[DFT (r2SCAN)] hafnium zirconium nitride HfZr2N2 (Immm): volume of the conventional unit cell (10 atoms) = 144.1 Å³
[PET-OMAD-S (machine-learned potential)] magnesium cadmium zinc sulfide Mg3CdZn4S8 (P3m1): unit-cell volume = 337.6 Å³, number of formula units Z = 1, volume per atom = 21.10 Å³
[PET-OMAD-S (machine-learned potential)] icosahedral boron arsenide (B6As): unit-cell volume (hexagonal axes) = 385.9 Å³, number of formula units Z = 6
[r²SCAN+U] NiRhO4 (Cmmm): unit-cell volume (12 atoms) = 118.4 Å³
[DFT (PBE)] GaBP2 (P-4m2): cell volume V = 64.58 Å³, number of formula units Z = 1
[DFT (r2SCAN)] Cu15Si4-type Li15Ge4: unit-cell volume = 1217 Å³, number of formula units Z = 4
[DFT (r2SCAN)] BiZnInF6 (P312): unit cell volume (9 atoms) = 166.0 Å³
[DFT (r2SCAN)] Cs2Pb2STe2 (C2/m): unit cell volume (Z = 2) = 623.8 Å³
[DFT (r2SCAN)] potassium barium zinc nitride KBa2Zn2N3 (I4/mmm): unit cell volume (16 atoms) = 351.0 Å³, volume per atom = 21.94 Å³
[HISS] Au2AgZn (P4/mmm): unit cell volume (Z = 1) = 66.52 Å³
[DFT (PBEsol)] RbNaH2Cl4 (I422): volume of the conventional unit cell (16 atoms) = 364.8 Å³
[WC] bismuth arsenide BiAs6 (C2/m): cell volume (Z = 2) = 309.5 Å³